compound & symmetry & method & volume-normalized absorption cross section of a small nanosphere in water (400–700 nm) [μm²/μm³] & volume-normalized absorption cross section of a small nanosphere in water (700–1350 nm) [μm²/μm³] \\
\hline
Au$_{4}$Sr$_{3}$ & R$\bar{3}$ & r2SCAN meta-GGA & 25 & 9.4 \\
Cu$_{11}$Sr & I4$_{1}$/amd & r2SCAN meta-GGA & 24 & 2.4 \\
Sn$_{2}$GaPd$_{8}$ & Immm & r2SCAN meta-GGA & 20 & 4.4 \\
Ga$_{3}$Zn$_{3}$Nb$_{2}$ & Pmmm & r2SCAN meta-GGA & 11 & 7.6 \\
PdPt5Ga2 & Pbam & r2SCAN meta-GGA & 9.8 & 3.4 \\
Pd2RhSe6 & C2/m & r2SCAN+rVV10 & 14 & 4.4 \\
AgMgBaGe$_{2}$ & I$\bar{4}$m2 & r2SCAN meta-GGA & 15 & 8.6 \\
Au$_{3}$LaCa$_{2}$ & P4/mmm & r2SCAN meta-GGA & 38 & 4.9 \\
MgPd6Cu2 & P42/mnm & r2SCAN meta-GGA & 20 & 4.2 \\
Al$_{2}$IrRhCo$_{2}$Mn$_{2}$ & P$\bar{4}$m2 & r2SCAN meta-GGA & 9.4 & 5.0 \\
Sc$_{4}$SbSe$_{2}$S & P2/m & r2SCAN meta-GGA & 20 & 13 \\
ScZr3 & P63/mmc & r2SCAN meta-GGA & 12 & 4.3 \\